Simulation summary

Crystal & Space group & Case & Theory & Theoretical band gap [eV] \\
\hline
In4As2NP & Cm & +3% uniaxial strain along [001] & BEEF-vdW & 0.00 \\